First-principles data

- Ni$_{3}$Sn$_{4}$ [C2/m, no. 12], dilute Zr impurity: r2SCAN (remark: it replaces Sn) enthalpy of solution at saturation 1.18 eV, ΔV on adding the solute 0.3 Å³ per solute atom
- DyNi2Ga3 [P6/mmm], dilute Mo solute: r2SCAN (remark: it replaces Ga; 4f moments left out) enthalpy of solution at saturation 1.08 eV, ΔV on adding the solute 3.7 Å³ per solute atom, magnetic moment m of the solute 0.6 μB
- C49 titanium disilicide, dilute Fe impurity: r2SCAN (remark: it replaces Si) enthalpy of solution at saturation 1.20 eV, ΔV on adding the solute 1.2 Å³ per solute atom, magnetic moment m of the solute 2.7 μB
- TaPd [P4/nmm, no. 129], dilute Ni impurity: r2SCAN (remark: it replaces Pd) enthalpy of solution at saturation 0.29 eV, ΔV on adding the solute -3.9 Å³ per solute atom